{"formula": "Co2C (dicobalt carbide)", "sg": "Pnnm", "xc": "DFT-r2SCAN", "absorption cross section per particle volume (C_abs/V) for a small sphere immersed in water, 400 to 700 nm [μm²/μm³]": 12, "absorption cross section per particle volume (C_abs/V) for a small sphere immersed in water, 700 to 1350 nm [μm²/μm³]": 4.4}
{"formula": "Ag3NbTe2Se2", "sg": "Cmm2", "xc": "r2SCAN+rVV10", "calculated Eg [eV]": 1.19}